Crystal & Space group & Theory & Result \\
\hline
Ga3Ge3La10 & No. 189 & r²SCAN & electrons per atom (filled shells, La 5d) 2.0; band centre from the Fermi level (filled shells, La 5d) -1.46 eV; electrons per atom (filled shells, La 4f) 0.1; band centre from the Fermi level (filled shells, La 4f) -0.95 eV; electrons per atom (filled shells, Ga 4s) 1.2; band centre from the Fermi level (filled shells, Ga 4s) -5.64 eV \\
Sr2Cu2In3 & C2/m & r²SCAN & electrons per atom (filled shells, Cu 3d) 9.8; band centre from the Fermi level (filled shells, Cu 3d) -3.12 eV; electrons per atom (filled shells, In 5s) 1.3; band centre from the Fermi level (filled shells, In 5s) -5.60 eV; electrons per atom (filled shells, In 5p) 2.7; band centre from the Fermi level (filled shells, In 5p) -2.48 eV \\
Cl8MgSn3 & No. 21 & r2SCAN+rVV10 & electrons per atom (filled shells, Sn 5s) 2.0; band centre from the valence band top (filled shells, Sn 5s) -5.36 eV; electrons per atom (filled shells, Sn 5p) 1.3; electrons per atom (filled shells, Cl 3p) 5.5; band centre from the valence band top (filled shells, Cl 3p) -3.53 eV \\
CaInPt2Si & No. 129 & r²SCAN & electrons per atom (filled shells, Si 3p) 3.0; band centre from the Fermi level (filled shells, Si 3p) -4.34 eV \\
Ga2RaS6Si & No. 1 & r²SCAN & electrons per atom (filled shells, Ga 4s) 1.0; band centre from the valence band top (filled shells, Ga 4s) -7.25 eV; electrons per atom (filled shells, Ga 4p) 1.7; electrons per atom (filled shells, Si 3p) 2.2; electrons per atom (filled shells, S 3p) 4.7; band centre from the valence band top (filled shells, S 3p) -1.96 eV \\
Mg6O8VZn & No. 123 & r2SCAN+U & electrons per atom (filled shells, Zn 3d) 9.9; band centre from the valence band top (filled shells, Zn 3d) -7.24 eV; electrons per atom (filled shells, V 3d) 3.6; band centre from the valence band top (filled shells, V 3d) -1.23 eV; electrons per atom (filled shells, O 2p) 5.5; band centre from the valence band top (filled shells, O 2p) -5.15 eV \\
BaInAl & Pnma & r²SCAN & electrons per atom (filled shells, Al 3p) 2.5; band centre from the Fermi level (filled shells, Al 3p) -2.42 eV \\
LaCrMoO6 & P-31c & r2SCAN+U & electrons per atom (filled shells, La 5d) 1.0; band centre from the valence band top (filled shells, La 5d) -3.95 eV; electrons per atom (filled shells, La 4f) 0.2; band centre from the valence band top (filled shells, La 4f) -2.80 eV; electrons per atom (filled shells, Cr 3d) 4.1; band centre from the valence band top (filled shells, Cr 3d) -2.15 eV \\
AlPt4Si3Y2 & No. 115 & r²SCAN & electrons per atom (filled shells, Si 3p) 2.9; band centre from the Fermi level (filled shells, Si 3p) -4.28 eV \\
LaNiZn & No. 189 & r²SCAN & electrons per atom (filled shells, La 5d) 2.6; band centre from the Fermi level (filled shells, La 5d) -2.14 eV; electrons per atom (filled shells, La 4f) 0.2; band centre from the Fermi level (filled shells, La 4f) -1.42 eV; electrons per atom (filled shells, Ni 3d) 8.9; band centre from the Fermi level (filled shells, Ni 3d) -1.76 eV \\
Ca3AgSn & Cmcm & r²SCAN & electrons per atom (filled shells, Ag 4d) 9.9; band centre from the Fermi level (filled shells, Ag 4d) -4.71 eV; electrons per atom (filled shells, Sn 5s) 1.7; band centre from the Fermi level (filled shells, Sn 5s) -7.09 eV; electrons per atom (filled shells, Sn 5p) 4.3; band centre from the Fermi level (filled shells, Sn 5p) -1.59 eV \\
C10H16Cu3N10Zn & No. 2 & r2SCAN+rVV10 & electrons per atom (filled shells, N 2p) 3.9; band centre from the valence band top (filled shells, N 2p) -5.26 eV; electrons per atom (filled shells, H 1s) 0.6; band centre from the valence band top (filled shells, H 1s) -6.72 eV \\